crystal & symmetry & theory & remark & result \\
\hline
LiNbTeO$_{6}$ & No. 146 & r2SCAN & - & total magnetic moment 0.00 μB per formula unit \\
chalcopyrite MgSiN2 & I-42d & r2SCAN & - & magnetic moment 0.00 μB/formula unit \\
Ba$_{4}$InSn$_{3}$ & No. 25 & r2SCAN & - & net magnetic moment 0.00 μB/formula unit \\
VGe$_{3}$ & No. 223 & PW91 & another spin order may be lower & total spin moment 1.79 μB per formula unit \\
full-Heusler YPd$_{2}$Sb & - & r2SCAN & - & total magnetic moment 0.00 μB per formula unit \\
cubic Laves phase YCo$_{2}$ & - & PBEsol & doubtful & net moment 1.67 μB/formula unit \\
C15 ZrMo$_{2}$ & No. 227 & HSEsol & - & magnetic moment 0.00 μB/formula unit \\
VH4O2ICl & Cm & AM05 & not the ground state & total spin moment 3.00 μB/formula unit \\
Co$_{3}$Ni$_{3}$Cu & No. 8 & HSE06 & another spin order may be lower & net magnetic moment 8.72 μB/formula unit \\
ZrGe$_{2}$ (zirconium digermanide) & No. 65 & r2SCAN & - & total magnetic moment 0.00 μB/formula unit \\
spinel CdGa2O4 & Fd-3m & HSE06 & - & net moment 0.00 μB/formula unit \\
ScTa2O6 & P321 & r2SCAN & - & total magnetic moment per formula unit 0.95 Bohr magnetons \\
ZnGa4Se5 & Cmcm & HSE06+D3 & - & magnetic moment 0.00 μB per formula unit \\
CuAlSn$_{2}$P$_{4}$ & No. 121 & HSE06 & - & magnetic moment 0.00 μB/formula unit \\
HgCdSiTe4 & P-421m & r2SCAN+rVV10 & - & total spin moment 0.00 μB per formula unit \\
CsGaSbBr$_{7}$ & No. 8 & r2SCAN & - & total spin moment 0.00 μB/formula unit \\